DFT results

Ir2Ho5O12 (C2/m) by DFT (r2SCAN) → size of the spin moment μ_S per iridium atom with spin-orbit interaction, neglecting 4f moments 0.49 μ_B, net spin magnetisation M_spin of the non-4f electrons with SOC 2.23 μB per formula unit